First-principles data

| crystal | space group | case | theory | remark | defect formation energy [eV] | measured |
|---|---|---|---|---|---|---|
| Pt<sub>5</sub>AgSi | P4/mmm | neutral H interstitial, vs. pure elements, 28 atoms/cell | PBEsol | - | -0.1 | - |
| hcp nickel | P6<sub>3</sub>/mmc | neutral single vacancy, under nickel-rich conditions | r2SCAN | - | 1.4 | Ni (fcc, Fm-3m): vacancy formation energy = 1.78 eV |
| HfTa<sub>4</sub>VC<sub>4</sub> | P2/m | neutral Ta monovacancy (site 1 of 2), vs. pure elements, 30 atoms/cell | MACE-MPA-0 (machine-learned potential) | - | 4.7 | - |
| tetragonal dimolybdenum boride | I4/mcm | neutral B monovacancy, under boron-rich conditions | r2SCAN | Another defect let the crystal relax to a form that is 6 meV per atom lower, so the crystal may be unstable, though in a metal so small a gain may come from the sampling of k-points | 2.2 | - |
| Y4GeSnSe2 | I-4m2 | neutral Se-on-Ge antisite, 32-atom cell, from the pure elements | PBEsol | - | -2.2 | - |
| Nb3WIr4 | Pmmm | neutral Ir vacancy, site 1f at 0.5 0.5 0, Ir-rich | r2SCAN | - | 3.2 | - |
| K<sub>3</sub>WS<sub>4</sub> | I-43m | neutral S-on-W antisite, vs. pure elements, 32 atoms/cell | HSE06 | doubtful: it includes the strain energy of another functional's geometry | 2.9 | - |
| TaWMo<sub>2</sub>Se<sub>8</sub> | Cm | neutral Mo-on-Se antisite (site 8 of 8), vs. pure elements, 24 atoms/cell | r2SCAN | doubtful: it includes the strain energy of another functional's geometry | 3.9 | - |